DFT results

silver monofluorophosphate (C2/c) by r2SCAN meta-GGA -> electron effective mass m* 0.49 mₑ
KLaHf2O6 (Amm2) by DFT (PBEsol) -> electron effective mass m* 0.62 mₑ